DFT-r2SCAN gives AuPdMgY in F-43m, No. 216 a cell volume (16 atoms) of 315.8 Å³.